According to HSE06+D3, TiGeTe<sub>4</sub> (space group Cmc2<sub>1</sub>) has a magnetic moment per formula unit of 0.00 μB.
At the r2SCAN level, Zn3Ge3N4 (space group I212121) shows a net magnetic moment of 0.00 μB/formula unit.
At the PBEsol level, MnFePtNi<sub>3</sub> (space group P4mm) (remark: another spin order may be lower) shows a magnetic moment per formula unit of 8.14 μB.
At the MS0 level, W3VCrN5 (space group R3m) (remark: not the ground state) shows a magnetic moment per formula unit of 4.83 μB.
According to r2SCAN, Ba<sub>2</sub>FeNbO<sub>6</sub> (barium iron niobate) (space group Fm-3m) has a total spin moment of 0.00 μB per formula unit.
At the r2SCAN level, NaMgIrH<sub>6</sub> (space group P3m1) shows a net moment of 0.00 μB/formula unit.
According to r2SCAN+rVV10, Ca<sub>3</sub>Bi<sub>2</sub>O (space group Cmcm) has a total magnetic moment per formula unit of 0.00 μB.
According to r2SCAN, GaAlTeO6 (space group P312) has a magnetic moment of 0.00 μB/formula unit.
At the HSE06+D3 level, Ba3Sc2O5Cl2 (space group I4/mmm) shows a net moment per formula unit of 0.00 μB.
According to r2SCAN, Mn2Fe3Al3 (space group Pmmm) (remark: another spin order may be lower) has a total spin moment per formula unit of 12.91 μB.
At the r2SCAN+rVV10 level, LiSiB (space group F-43m) shows a magnetic moment per formula unit of 0.00 μB.
At the LDA level, MnPtSe2 (space group P-3m1) shows a total magnetic moment of 0.00 μB/formula unit.
At the PBEsol level, L12 MnPt<sub>3</sub> shows a total spin moment per formula unit of 4.20 μB.
According to HSE06, TiSi7C8 (space group P3m1) has a total spin moment of 0.00 μB/formula unit.
According to r2SCAN, Cs2PtH6 (space group Fm-3m) has a total magnetic moment per formula unit of 0.00 μB.
At the r2SCAN level, Ta<sub>5</sub>Ni<sub>13</sub>Pd<sub>2</sub> (space group I4/m) shows a total magnetic moment per formula unit of 0.00 μB.